Simulation summary

Crystal  Space group  Theory  Result
orthorhombic Ca3Ag2Ge2  Pbcm  hybrid DFT (HSE06)  calculated VBM–CBM gap 0.00 eV
BiOBr(001) [P4/nmm]/SiB3(110) [Imma] heterojunction  -  r2SCAN+rVV10 with HSE06 band edges  valence-band edge of BiOBr above that of SiB3 -2.26 eV